{"compound": "BaSrAgSb", "space_group": "F-43m", "system": "at 300 K", "method": "r²SCAN+rVV10", "κL [W m-1 K-1]": 0.99, "isotope-pure lattice thermal conductivity (LTC) [W m-1 K-1]": 0.99, "lattice thermal conductivity including grain-boundary scattering (100 nm grains) [W m-1 K-1]": 0.83, "lattice thermal diffusivity αL [mm²/s]": 0.80, "heat capacity at constant volume (Cv) [MJ/(m³ K)]": 1.24, "heat-capacity-weighted phonon–phonon linewidth in per cent of frequency": 3.8}
{"compound": "tetragonal TaMo8", "space_group": "I4/mmm", "system": "+2.25% shear deformation between [001] and [100]", "method": "HSE", "calculated band gap [eV]": 0.00}
{"compound": "InPa3O8", "space_group": "R-3m", "system": "(0001) surface", "method": "r²SCAN+rVV10", "surface IP [eV]": 5.71}
{"compound": "orthorhombic NaO", "space_group": "Cmce", "method": "GGA-PBEsol", "calculated minimum vertical band gap [eV]": 2.636}